Cu3Au-type Ir3Hf
functional: r2SCAN meta-GGA
vib. entropy (50 K): 12.4 J/(mol K)
vib. entropy (100 K): 49.2 J/(mol K)
vib. entropy (200 K): 106.8 J/(mol K)
vib. entropy (298 K): 144.4 J/(mol K)
vib. entropy (600 K): 212.8 J/(mol K)
vib. entropy (1000 K): 263.6 J/(mol K)

AlGaZn14 (No. 123)
functional: r2SCAN meta-GGA
E_above_hull: 43 meV/atom
cohesive energy per atom: 1.65 eV per atom
N(EF): 0.31 per eV per atom
unrenormalized Sommerfeld coefficient γ0: 11.5 mJ/(mol K²)
mass density: 7.16 g/cm3

ZnCu2Ni5 (No. 139)
functional: r2SCAN meta-GGA
E_above_hull: 38 meV/atom
cohesive energy per atom: 4.09 eV per atom
N(EF): 0.69 per eV per atom
unrenormalized Sommerfeld coefficient γ0: 13.04 mJ/(mol K²)
mass density: 9.21 g/cm3

SnCr4AgSe8 (No. 216)
functional: r2SCAN meta-GGA
vib. entropy (50 K): 57 J/(mol K)
vib. entropy (100 K): 172 J/(mol K)
vib. entropy (200 K): 361 J/(mol K)
vib. entropy (298 K): 489 J/(mol K)
vib. entropy (600 K): 725 J/(mol K)
vib. entropy (1000 K): 902 J/(mol K)

FeCr4F12 (Immm)
functional: r2SCAN+U
E_above_hull: 96 meV/atom
N(EF): 0.20 per eV per atom
unrenormalized Sommerfeld coefficient γ0: 8.0 mJ/(mol K²)
mass density: 3.65 g/cm3

RuV2Ta (No. 216)
functional: r2SCAN meta-GGA
E_above_hull: 64 meV/atom
cohesive energy per atom: 6.19 eV per atom
N(EF): 0.55 per eV per atom
unrenormalized Sommerfeld coefficient γ0: 5.16 mJ/(mol K²)
mass density: 10.95 g/cm3
E_form (SOC): -0.292 eV per atom

amorphous Si15B17N38H30 (at.%, density 1.950 g/cm³)
functional: r2SCAN+rVV10
remark: a learned potential made the glass
S_vib(300 K): 1.042 k_B per atom
energy of zero-point motion: 173 meV/atom

BaZn3O4 (Pmn21)
functional: PET-MAD, harmonic, at constant volume, on a structure that the potential relaxed and DFT didn't
harmonic heat capacity at 298 K by a learned potential: 165.6 J/(mol K)